When Zn2LaAs2 (space group P-3m1, #164) is calculated with DFT (r2SCAN), the unit cell volume is 110.1 Å³ and the number of atoms in the cell is 5.

When FeSeO (space group P21/c, #14) is calculated with hybrid DFT (HSE06), the unit cell volume is 145.2 Å³ and the number of atoms in the cell is 12.

When ordered ZnSe0.5Te0.5 (space group P-4m2, #115) is calculated with DFT-PBE, the unit cell volume (4 atoms) is 107.1 Å³ and the volume per atom is 26.78 Å³.

When In5AgTe8 (space group P-42m, #111) is calculated with DFT (r2SCAN), the unit cell volume is 503.9 Å³ and the number of formula units Z is 1.

When SnGePAs (space group Cm, #8) is calculated with DFT-PBEsol, the unit cell volume is 166.1 Å³ and the number of formula units Z is 2.

When MnTiSb (space group P4/nmm, #129) is calculated with DFT (LDA), the unit cell volume (Z = 2) is 97.61 Å³ and the volume per atom is 16.27 Å³.

We ran PET-OMat-S (machine-learned potential) on In2Ag4YCe (space group P4/mmm, #123) and found that its unit cell volume is 176.6 Å³, its number of formula units Z is 1 and its volume per atom is 22.08 Å³.

When Ru2VZr (space group P4/mmm, #123) is calculated with DFT-PBEsol, the unit cell volume (4 atoms) is 60.10 Å³.

We ran DFT-PBEsol on Ga5Ru2Sr (space group C2/m, #12) and found that its unit cell volume (16 atoms) is 290.8 Å³.

When ordered In0.6Ga0.4P0.6As0.4 (space group Cm, #8) is calculated with PET-MAD-S 1.6 (machine-learned potential), the unit cell volume (20 atoms) is 489.4 Å³.

When Sn4SeTe3 (space group P4/mmm, #123) is calculated with DFT (r2SCAN), the unit cell volume is 248.8 Å³ and the number of formula units Z is 1.

When SrAs2Se2S2 (space group P1) is calculated with rSCAN, the unit cell volume is 197.5 Å³, the number of atoms in the cell is 7 and the volume per atom is 28.21 Å³.